Calculated properties

Crystal, Symmetry, Theory, Result
α-GeSe, -, HSE06 with spin–orbit coupling, intrinsic σ/τ along the a axis at 900 K 0.0069 ×10¹⁸ per Ω m s; intrinsic σ/τ along b at 900 K 0.0025 ×10¹⁸ per Ω m s; relaxation-time-normalized electrical conductivity of the undoped crystal parallel to the c axis at 900 K 0.0033 ×10¹⁸ per Ω m s
KCa2NpO6, R3, HSE, calculated electronic band gap 3.2 eV